Within r2SCAN+U with independent particles and r2SCAN+U's gap, alpha-MnMoO4 is found to have a polarization anisotropy of the absorption onset of 0.22 eV, a high-frequency dielectric constant ε∞ in the independent-particle approximation of 4.63, an α at λ = 589 nm of 0.00 per μm and a photovoltaic efficiency limit for an absorber thickness of 50 nm of 4.0 %. Within r2SCAN with independent particles and HSE06's gap, MgHgAuAlO4 (space group #10) is found to have a polarization anisotropy of the absorption onset of 1.33 eV, a high-frequency dielectric constant ε∞ in the independent-particle approximation of 6.51, a photovoltaic efficiency limit for an absorber thickness of 500 nm of 20.0 % and an α at λ = 589 nm of 2.78 per μm.